Calculated properties

crystal, symmetry, method, remark, net moment [μB/atom]
lithium scandium chloride (Li5ScCl8), "Cmmm, orthorhombic", r²SCAN, -, 0.00
europium hafnium zirconium phosphide (Eu2HfZrP4), "P2/m, monoclinic", GGA-PBEsol, not the ground state, 1.67